Simulation summary

MACE-MPA-0 (machine-learned potential) predicts that hcp aluminum has a unit cell volume (2 atoms) of 32.92 Å³. PBEsol predicts that Sr2Sb2O2Se3 [C2/m] has a unit cell volume (Z = 2) of 417.1 Å³. PBE gives SrSiH6 [C2/c] a unit cell volume of 316.2 Å³, a number of atoms in the cell of 32 and a volume per atom of 9.880 Å³. r2SCAN+D4 gives NH2BrO4 [P1] a unit cell volume (8 atoms) of 107.3 Å³. r2SCAN+D3(BJ)-ATM predicts that ordered InSe$_{0.5}$S$_{0.5}$ [P3m1, no. 156] has a unit cell volume of 224.9 Å³, a number of atoms in the cell of 8 and a volume per atom of 28.12 Å³. r2SCAN+rVV10 predicts that C$_{14}$H$_{16}$Cu$_{2}$I$_{2}$N$_{2}$S [P$\bar{1}$, no. 2] has a unit cell volume (74 atoms) of 873.9 Å³. r2SCAN+D3(BJ) predicts that BiS$_{3}$Sb$_{2}$ScTe$_{3}$ [Pm, no. 6] has a unit cell volume of 287.3 Å³ and a number of atoms in the cell of 10. PBEsol gives Ga$_{3}$O$_{6}$Sc [R$\bar{3}$, no. 148] a unit cell volume (hexagonal axes) of 321.1 Å³ and a number of atoms in the cell of 30. PBEsol gives Sc3InGaN5 [Imm2] a unit cell volume (20 atoms) of 222.4 Å³. r2SCAN+rVV10 predicts that InPo$_{2}$Tl [I4/mcm, no. 140] has a unit cell volume of 552.0 Å³ and a number of atoms in the cell of 16. PBE predicts that B$_{4}$In$_{5}$Ir$_{9}$ [P$\bar{6}$2m, no. 189] has a unit cell volume (Z = 1) of 286.0 Å³ and a volume per atom of 15.89 Å³. PBEsol predicts that calcium hexafluorosilicate [R$\bar{3}$, no. 148] has a unit cell volume (hexagonal axes) of 347.0 Å³ and a number of formula units Z of 3. PBEsol gives cubic barium metaplumbate [Pm$\bar{3}$m, no. 221] a unit cell volume of 78.55 Å³ and a number of formula units Z of 1. r2SCAN gives Sc2S [P4/nmm] a unit cell volume (Z = 2) of 123.1 Å³. r2SCAN predicts that Pt$_{3}$W [I4/mmm, no. 139] has a unit cell volume of 121.5 Å³ and a number of formula units Z of 2. PET-OMat-S (machine-learned potential) predicts that InPS3Se [P1] has a unit cell volume (6 atoms) of 164.3 Å³. r2SCAN+rVV10 predicts that F$_{6}$NbO$_{2}$V [Amm2, no. 38] has a unit cell volume (Z = 2) of 246.8 Å³. r2SCAN+rVV10 predicts that K$_{2}$Li$_{2}$Te$_{4}$Th [C2/m, no. 12] has a unit cell volume (Z = 2) of 587.7 Å³ and a volume per atom of 32.65 Å³. r2SCAN+D4 gives POI3 [Pnma] a unit cell volume (20 atoms) of 700.2 Å³ and a volume per atom of 35.01 Å³. r2SCAN predicts that Au$_{5}$W [R32, no. 155] has a unit cell volume (hexagonal axes) of 308.4 Å³ and a number of formula units Z of 3. HSE12 predicts that BiCsInNa [R3m, no. 160] has a unit cell volume (hexagonal axes) of 508.1 Å³, a number of formula units Z of 3 and a volume per atom of 42.34 Å³. r2SCAN+D3(BJ) predicts that RuP4 [C2221] has a unit cell volume of 306.1 Å³ and a number of atoms in the cell of 20. vdW-DF2 predicts that ZnAl2O4 spinel [Fd-3m] has a unit cell volume of 566.2 Å³ and a number of formula units Z of 8. MACE-MPA-0 (machine-learned potential) predicts that CeLaMg$_{2}$ [Fm$\bar{3}$m, no. 225] has a unit cell volume of 476.6 Å³, a number of atoms in the cell of 16 and a volume per atom of 29.78 Å³. r2SCAN+U gives RbPuBrCl3 [C2/m] a unit cell volume of 767.0 Å³ and a number of atoms in the cell of 24. HISS gives FeGa$_{2}$Mn [P4/mmm, no. 123] (remark: doubtful: it relaxed to a cell whose proportions differ from the given one's by over 8%) a unit cell volume of 58.92 Å³ and a number of formula units Z of 1. r2SCAN predicts that CsAgCuNbTe4 [Ama2] has a unit cell volume of 1126 Å³ and a number of formula units Z of 4. r2SCAN+SOC gives AgAlSe$_{8}$Tl$_{4}$ [P$\bar{4}$2m, no. 111] a unit cell volume (Z = 1) of 411.1 Å³. PBEsol gives C$_{5}$Si$_{3}$V$_{2}$ [P3m1, no. 156] a unit cell volume (10 atoms) of 107.9 Å³. PET-OMat-S (machine-learned potential) gives C$_{3}$MoSiZr [P3m1, no. 156] a unit cell volume (Z = 2) of 159.1 Å³. r2SCAN predicts that CuInNiY [F$\bar{4}$3m, no. 216] has a unit cell volume of 278.9 Å³ and a number of atoms in the cell of 16. MACE-MPA-0 (machine-learned potential) predicts that NdNiO$_{3}$ [Pm$\bar{3}$m, no. 221] has a unit cell volume (5 atoms) of 56.62 Å³.